Simulation summary

We ran the RPA on formation and cohesion (on r²SCAN's orbitals) on intermetallic V6NiGa in Pm-3 and found that its formation energy by the RPA is -0.16 eV per atom.

When Ca6ZrO8 in Fm-3m is calculated with the RPA on formation and cohesion (on r²SCAN's orbitals) (remark: from hcp Zr), the formation energy by the RPA is -3.33 eV per atom.

When the tantalum hydride Ta4H3 in I-43d is calculated with the RPA on formation and cohesion (on r²SCAN's orbitals), the formation energy by the RPA is -0.15 eV per atom and the cohesive energy by the RPA is 5.75 eV per atom.